Simulation summary

Task: estimate the r2SCAN result for Nb12O33Se (space group C2).
Answer: conventional cell volume (Z = 2) 1264 Å³

Task: estimate the PET-MAD-S 1.6 (machine-learned potential) result for Ir3Pt (space group I4/mmm).
Answer: conventional cell volume 115.7 Å³ and number of atoms in the cell 8

Task: estimate the LDA result for GaInTe2 (space group P63mc).
Answer: conventional cell volume 249.3 Å³, number of atoms in the cell 8 and volume per atom 31.17 Å³

Task: estimate the PBEsol result for Fe6NbV (space group P-6m2).
Answer: conventional cell volume 89.99 Å³ and number of atoms in the cell 8